With r²SCAN, we obtain for Rh2ZnGa in #123 a number of 4p electrons per gallium atom in filled states of 2.2 and a centre of gravity of the occupied Ga 4p states with respect to the Fermi energy of -4.14 eV.
Calculations on Ti3NbFe2 in P4/mmm with r²SCAN yield an incompressibility of 119 GPa.
With r²SCAN, we obtain for Ag2ZrF6 in P42/mnm a m_n* parallel to the (001) plane of 0.64 m0 and an electron effective mass along c of 0.62 m0.
With GGA-PBEsol, we obtain for the (110) surface of Ag2GeS2Se in #36 (t_film = 12.0 Å) a surface ionization potential of 5.5 eV.
Experimentally, unstrained Ag (Fm-3m) has a band gap of 0 eV (a metal, no gap). Calculations on Ag (under biaxial strain of -1.5% in the (111) plane) with HSE yield a calculated VBM–CBM gap of 0.0 eV.
As measured, CoSe2 (phase not stated) has a Debye temperature of 340 K (single crystal, calorimetric). Calculations on marcasite-type CoSe2 with GGA-PBEsol yield a Debye temperature (elastic) of 381.7 K.
Calculations on Hg7InS6Cl5 in #2 with r2SCAN0 yield a calculated smallest direct gap of 3.48 eV.
Calculations on In2B2AsP3 in #6 with r2SCAN-L yield an average volume per atom of 18 Å3/atom.
With r²SCAN, we obtain for Ca3Zn4Ga2 in #12 a number of 3d electrons per zinc atom in filled states of 10, a centre of gravity of the occupied Zn 3d states with respect to the Fermi energy of -7.56 eV, a number of 4s electrons per gallium atom in filled states of 1.6, a centre of gravity of the occupied Ga 4s states with respect to the Fermi energy of -6.48 eV, a number of 4p electrons per gallium atom in filled states of 3.7 and a centre of gravity of the occupied Ga 4p states with respect to the Fermi energy of -2.43 eV.
With r²SCAN, we obtain for Pt3Ge in #140 (remark: has imaginary modes) a largest imaginary phonon frequency of -44 cm-1.
Calculations on Ba2Au6GeSi in #12 with r²SCAN yield a calculated band gap in the presence of spin-orbit coupling of 0.00 eV.
With r²SCAN, we obtain for IrAu2Zn5 in #139 a shear modulus μ of 44.9 GPa, an E-modulus of 122 GPa, a lateral contraction ratio ν of 0.36, a theoretical density of 12.9 g/cc, an incompressibility K of 149 GPa and a universal anisotropy index (5G_V/G_R + K_V/K_R − 6) of 1.2.